First-principles data

According to DFT (r2SCAN), monoclinic Pd5Zn in C2/m has a states at the Fermi level of 1.20 per eV per atom.
According to DFT (r2SCAN), tetragonal YMg12 in I4/mmm has a states at the Fermi level of 0.38 per eV per atom.
At the DFT (r2SCAN) level, ScFeCoB2 in I-4m2 shows a states at the Fermi level of 0.38 per eV per atom.
At the DFT (r2SCAN) level, tetragonal Y2Ir4Ga3Ge in P-4m2 shows a states at the Fermi level of 0.47 per eV per atom.
At the DFT (r2SCAN) level, La2Pd3InSi4 in P-4m2 shows a states at the Fermi level of 0.34 per eV per atom.
At the DFT (r2SCAN) level, orthorhombic Ca2RhIrGe4 in Amm2 shows a states at the Fermi level of 0.40 per eV per atom.
According to DFT (r2SCAN), tetragonal Cu4Zn4Ga in I4/mmm has a states at the Fermi level of 0.23 per eV per atom.
At the DFT (r2SCAN) level, orthorhombic Zr11Co4Zn9 in Cmmm shows a states at the Fermi level of 0.55 per eV per atom.
At the DFT (r2SCAN) level, ZrNi3As2 in C2/m shows a states at the Fermi level of 0.49 per eV per atom.
According to DFT (r2SCAN), orthorhombic Sc6Rh5Ir in Cmmm has a states at the Fermi level of 0.26 per eV per atom.
According to DFT (r2SCAN), tetragonal Sc5Mg4Cu in P4/mmm has a states at the Fermi level of 0.81 per eV per atom.
According to DFT (r2SCAN), fully lithiated graphite (LiC6) has a states at the Fermi level of 0.16 per eV per atom.
At the DFT (r2SCAN) level, tetragonal Ca2Ag3Al4Sn in P-4m2 shows a states at the Fermi level of 0.37 per eV per atom.
According to r2SCAN+U, monoclinic Cd2PtPuO6 in C2/m has a states at the Fermi level of 0.23 per eV per atom.
At the DFT (r2SCAN) level, tetragonal Sc2MgZrC in P4/mmm shows a states at the Fermi level of 0.63 per eV per atom.
At the DFT (r2SCAN) level, orthorhombic Fe5NiRh6 in Cmmm shows a states at the Fermi level of 0.54 per eV per atom.
At the DFT (r2SCAN) level, orthorhombic Ca2PtGe3 in Fmmm shows a states at the Fermi level of 0.34 per eV per atom.
According to DFT (r2SCAN), trigonal Mn2Fe7 in P-3m1 has a states at the Fermi level of 0.77 per eV per atom.
At the DFT (r2SCAN) level, monoclinic ScTiMo2C3 in Cm shows a states at the Fermi level of 0.36 per eV per atom.
According to DFT (r2SCAN), orthorhombic Ca3Zn4 in Cmcm has a states at the Fermi level of 0.57 per eV per atom.
At the DFT (r2SCAN) level, tetragonal La2Co3CuGe4 in P-4m2 shows a states at the Fermi level of 0.49 per eV per atom.
According to DFT (r2SCAN), orthorhombic Y3Rh2Sn3 in Cmcm has a states at the Fermi level of 0.53 per eV per atom.
At the DFT (r2SCAN) level, face-centered cubic Rh shows a states at the Fermi level of 1.24 per eV per atom.
At the DFT (r2SCAN) level, TaPd2Pt8 in C2/m shows a states at the Fermi level of 1.02 per eV per atom.